First-principles data

rock-salt ScSb (Fm-3m), -0.5% biaxial strain in the (110) plane | MACE-MPA-0 (machine-learned potential) | energy relative to the unstrained cell 0.514 meV/atom | mean in-plane stress, positive in tension -0.652 GPa